Simulation summary

With WC, we obtain for Zn3AlRh4 (Im-3m) (remark: doubtful: it includes the strain energy of another functional's geometry) an enthalpy of mixing ΔH_mix from the Pm-3m end members RhZn and RhAl of -26.86 meV per atom.

With RPBE against the same mixture, we obtain for TiZrSr2O6 (I4/m) (compare: mixture) an energy above the competing-phase mixture (RPBE) of 12 meV per atom.

With PET-MAD, anharmonic (SCPH), at 300 K, on a structure that the potential relaxed and DFT didn't, we obtain for Ag2Na4Se3 (Imm2) (temperature: 300) a mean atomic volume at 300 K by SCPH with a machine-learned force field (MLFF) of 26.81 Å^3/atom.

With SCAN, we obtain for rutile GeO2 (P42/mnm) (-3.6% biaxial strain in the (001) plane) a theoretical band-gap energy of 2.66 eV. When unstrained GeO2 (rutile, P42/mnm) is measured, the optical gap is 5.35 eV (direct-allowed transition).